First-principles data

At the r2SCAN+rVV10 level, Na2Ca2Th3N6 (No. 166) shows a total spin moment of 0.00 μB per formula unit.

At the r²SCAN level, Y6NiAl2 (No. 8) shows a total spin moment of 0.00 μB per formula unit.

According to r2SCAN+U, ponomarevite (K4Cu4OCl10) has a total spin moment of 0.00 μB per formula unit.

At the HSE06+D3 level, AgHg2InS4 (No. 8) shows a total spin moment of 0.00 μB per formula unit.